Task: estimate the DFT (r2SCAN) result for pyrochlore Y₂Pt₂O₇ (temperature: 300).
Answer: c-axis lattice thermal conductivity at room temperature from the Boltzmann transport equation with r2SCAN 20.99 W m⁻¹ K⁻¹

Q: What does DFT (r2SCAN) give for rhombohedral Na₂LiScCl₆ (R3, rhombohedral)?
A: The formation enthalpy is -2.23 eV per atom.

Q: What does DFT (r2SCAN) give for YAu8Al2 (C2/m)?
A: The second-order elastic constant C44 is 13.6 GPa, the second-order elastic constant C55 is 20.1 GPa, the second-order elastic constant C66 is 46.3 GPa, the second-order elastic constant C15 is 11.4 GPa, the second-order elastic constant C25 is 6.7 GPa and the second-order elastic constant C35 is 6.9 GPa.

Q: What does DFT (r2SCAN) give for monoclinic Cu₂MgSiSeS₃ (Cm, monoclinic)?
A: The Pugh ratio (K/G) is 2.52, the longitudinal acoustic velocity is 5.57 km/s, the v_t is 2.84 km/s, the Debye-averaged speed of sound is 3.18 km/s, the T_D is 353 K and the minimal lattice thermal conductivity (k_min) is 0.87 W m⁻¹ K⁻¹.

Task: estimate the hybrid DFT (HSE06) result for substitutional Ti on the Cd site in CdGeP₂ chalcopyrite (site fraction 1/8).
Answer: lattice constant a 5.757 Å, unit-cell parameter c 10.82 Å, mean distance between the dopant and its 4 nearest neighbours 2.505 Å and relative variation of the volume per atom -0.385 %

Q: What does DFT (r2SCAN) give for tetragonal NaErWMoO₈ (I4̄, tetragonal) (remark: 4f levels left out)?
A: The energy above the convex hull is 0.0 meV/atom, the density is 6.69 g/cm³ and the energy of formation including the spin-orbit interaction is -2.685 eV per atom.

Task: estimate the r2SCAN+rVV10 result for rhombohedral In(IO₃)₃ (R3̄, rhombohedral).
Answer: incompressibility 42 GPa

Q: What does DFT (r2SCAN) give for FeCoIr2 (I4/mmm)?
A: The atomic volume is 12.9 Å³ per atom.

Task: estimate the r2SCAN+U result for trigonal BaCo₂(PO₄)₂ (P3̄, trigonal).
Answer: magnetic moment per atom 0.00 μB per atom

Task: estimate the r2SCAN with spin–orbit coupling result for tetragonal V₃CrPt₁₂ (P4/mmm, tetragonal).
Answer: MCA constant -0.56 MJ/m³, magnetocrystalline energy -0.21 meV per magnetic atom and μ₀M_spin 0.35 T

Task: estimate the r2SCAN+U result for rhombohedral Mn₃W(PO₄)₆ (R3, rhombohedral).
Answer: formation enthalpy -2.23 eV per atom

Q: What does DFT (r2SCAN) give for tetragonal La₂IrCu₃Ga₄ (P4̄m2, tetragonal)?
A: The width of the photon-energy range with hyperbolic dispersion is 0.00 eV and the average imaginary part of the interband relative permittivity (800–2500 nm) is 43.

Task: estimate the optB86b-vdW result for trigonal IrSF (P3m1, trigonal).
Answer: atomic volume 15.5 Å³ per atom

Task: estimate the r2SCAN+U result for quadruple perovskite TmCu3Fe4O12 (Im-3).
Answer: F_vib including zero-point energy at 50 K 67 meV/atom, F_vib including zero-point energy at 100 K 65 meV/atom, F_vib including zero-point energy at 200 K 57 meV/atom, F_vib including zero-point energy at 298 K 41 meV/atom, F_vib including zero-point energy at 600 K -43 meV/atom and F_vib including zero-point energy at 1000 K -211 meV/atom

Q: What does HSE06 with spin–orbit coupling give for holes in BaPb (Cmcm)?
A: The max. power factor/τ (T = 300 K) is 0.0024 ×10¹⁰ W/(m K² s).

Q: What does DFT (r2SCAN) give for cubic Y₄Pd₁₂Al (Im3̄m, cubic)?
A: The number of electrons in occupied 4d states per Y atom is 1.9, the occupied Y 4d band centre relative to E_F is -3.13 eV, the number of electrons in occupied 4d states per Pd atom is 9.3, the occupied Pd 4d band centre relative to E_F is -3.25 eV, the number of electrons in occupied 3p states per Al atom is 2.1 and the occupied Al 3p band centre relative to E_F is -3.69 eV.

Q: What does r2SCAN shifted to the HSE06 gap give for orthorhombic CsNaHfO₃ (Cmcm, orthorhombic)?
A: The index of refraction for a-polarized light (589 nm) is 1.78, the RI at 589 nm (along b) is 1.86 and the index of refraction for c-polarized light (589 nm) is 1.83.

Q: What does hybrid DFT (HSE06) give for tetragonal AgCuZnGeTe₄ (I4̄, tetragonal)?
A: The calculated minimum direct energy gap is 0.38 eV, the bandgap calculated with spin–orbit coupling (SOC) is 0.13 eV and the calculated spin-orbit-corrected direct band-gap energy is 0.13 eV.

Q: What does DFT (r2SCAN) give for monoclinic YMg₃Ni (P2₁/m, monoclinic)?
A: The ε_1 at 633 nm is -8.8 and the imaginary part of the dielectric constant at a wavelength of 633 nm is 20.

Task: estimate the DFT (r2SCAN) result for monoclinic Zr₂IrSi₂ (C2/m, monoclinic).
Answer: bulk resistivity times mean free path along the axis where the product is largest 33.1 ×10⁻¹⁶ Ω m²

Q: What does r2SCAN+rVV10 and r2SCAN give for orthorhombic CsCuZrSe₃ (Cmcm, orthorhombic)?
A: The frequency of the strongest IR mode is 99 cm-1, the intensity of the strongest IR band is 1032 km/mol, the IR intensity summed over all modes is 2527 km/mol and the highest LO frequency of the IR-active modes is 248 cm-1.

Q: What does DFT (r2SCAN) give for Os-189 Mossbauer data on triclinic La₅MnOs₃O₁₆ (P1̄, triclinic)?
A: The ⟨δ⟩ relative to a ¹⁸⁹Ir Mössbauer source is -0.25 mm/s.

Task: estimate the r2SCAN+D3(BJ) result for a neutral Zn vacancy in rhombohedral V₂ZnN (R3̄m, rhombohedral) (28-atom cell, chemical potentials of the pure elements).
Answer: E_form 2.23 eV

Q: What does DFT (r2SCAN) give for cubic Ba₃Co₄Ge₄ (I4̄3m, cubic)?
A: The J_s is 0.094 T and the spin polarization at E_F is -54 %.

Q: What does r2SCAN+rVV10 give for rhombohedral Ag₆InCl₁₂ (R3̄, rhombohedral)?
A: The Drude plasma frequency is 1.28 eV, the Fermi-surface rms average of v_F is 2.18 ×10⁵ m/s, the resistivity–mean free path product (ρλ) is 67.9 ×10⁻¹⁶ Ω m², the lowest Drude plasma frequency is 0.14 eV, the largest principal value of ω_p is 1.56 eV and the figure of merit ρλ along the optimal transport axis is 45.5 ×10⁻¹⁶ Ω m².

Task: estimate the DFT (r2SCAN) result for the (001) surface of monoclinic AgAsSeS (Pm, monoclinic) (Ag-terminated, with S beneath and, on the other side, Se-terminated, with As beneath).
Answer: average surface formation energy 0.27 J m⁻² and half the trace of the mean surface stress tensor (tensile positive) -0.1 N/m

Task: estimate the DFT (r2SCAN) result for FeGeSi30 (P1).
Answer: energy offset between the first and second valence bands 0.28 eV

Task: estimate the DFT (r2SCAN) result for tetragonal MnCo₂ZnC (P4/mmm, tetragonal).
Answer: magnetic moment per atom 1.14 μB per atom

Task: estimate the WC result for orthorhombic FeRhPt₄ (Amm2, orthorhombic).
Answer: magnetic moment per atom 0.78 μB per atom

Task: estimate the BEEF-vdW result for η-AuSn4 (Ccce).
Answer: formation enthalpy -0.03 eV per atom
Experimentally, AuSn4 (phase not stated) has a formation enthalpy of -9.25 kcal/mol (298.15 K).

Q: What does GAM give for cubic WSe₃ (Im3̄, cubic)?
A: The lowest zone-center optical phonon frequency (negative if imaginary) is 57.87 cm-1.

Q: What does DFT (r2SCAN) give for monoclinic MgInAs (P2₁/m, monoclinic)?
A: The atomic volume is 24.2 Å³ per atom.